CuRh2H3 (P-3m1) / PBEsol with the coupling to phonons / electronic heat capacity coefficient γ_el: 7.85 mJ/(mol K²)
IrRbAs (P4/nmm) / PBEsol with the coupling to phonons / electronic heat capacity coefficient γ_el: 5.60 mJ/(mol K²)
Nb2B (Cmcm) / PBEsol with the coupling to phonons / electronic heat capacity coefficient γ_el: 6.47 mJ/(mol K²)
TlSe (Fm-3m) / PBEsol with the coupling to phonons / electronic heat capacity coefficient γ_el: 4.94 mJ/(mol K²)
HgMoTi2 (Fm-3m) / PBEsol with the coupling to phonons / electronic heat capacity coefficient γ_el: 10.92 mJ/(mol K²)
AgPtHf4 (P4/mmm) / PBEsol with the coupling to phonons / electronic heat capacity coefficient γ_el: 10.72 mJ/(mol K²)
Hf2SbTe (P-6m2) / PBEsol with the coupling to phonons / electronic heat capacity coefficient γ_el: 12.07 mJ/(mol K²)
CuY4S3 (I4/mmm) / PBEsol with the coupling to phonons / electronic heat capacity coefficient γ_el: 18.33 mJ/(mol K²)
NbTiCN (R3m) / PBEsol with the coupling to phonons / electronic heat capacity coefficient γ_el: 4.97 mJ/(mol K²)
PtYP (P-6m2) / PBEsol with the coupling to phonons / electronic heat capacity coefficient γ_el: 4.05 mJ/(mol K²)
OsZr5 (C2/m) / PBEsol with the coupling to phonons / electronic heat capacity coefficient γ_el: 32.91 mJ/(mol K²)
Re3Nb3Si2B (P-62m) / PBEsol with the coupling to phonons / electronic heat capacity coefficient γ_el: 22.51 mJ/(mol K²)
Th2La (P4/nmm) / PBEsol with the coupling to phonons / electronic heat capacity coefficient γ_el: 14.77 mJ/(mol K²)
cubic Laves phase Rh2Ca / PBEsol with the coupling to phonons / electronic heat capacity coefficient γ_el: 25.04 mJ/(mol K²)
MgTl3 (Pm-3m) / PBEsol with the coupling to phonons / electronic heat capacity coefficient γ_el: 9.02 mJ/(mol K²)
LiTi2Zn2Al (P4/mmm) / PBEsol with the coupling to phonons / electronic heat capacity coefficient γ_el: 11.14 mJ/(mol K²)
RhLi2 (P6/mmm) / PBEsol with the coupling to phonons / electronic heat capacity coefficient γ_el: 3.31 mJ/(mol K²)
BaIr2BP (I4mm) / PBEsol with the coupling to phonons / electronic heat capacity coefficient γ_el: 3.36 mJ/(mol K²)
Ni2ScSi2 (I4/mmm) / PBEsol with the coupling to phonons / electronic heat capacity coefficient γ_el: 10.92 mJ/(mol K²)
Li5Ge2 (R-3m) / PBEsol with the coupling to phonons / electronic heat capacity coefficient γ_el: 3.01 mJ/(mol K²)
Heusler InAu2Sc / PBEsol with the coupling to phonons / electronic heat capacity coefficient γ_el: 6.94 mJ/(mol K²)
Pd2ZrLu (Fm-3m) / PBEsol with the coupling to phonons / electronic heat capacity coefficient γ_el: 11.33 mJ/(mol K²)
MgBa2 (I4/mmm) / PBEsol with the coupling to phonons / electronic heat capacity coefficient γ_el: 13.04 mJ/(mol K²)
RhZr2H2 (I4/mmm) / PBEsol with the coupling to phonons / electronic heat capacity coefficient γ_el: 13.25 mJ/(mol K²)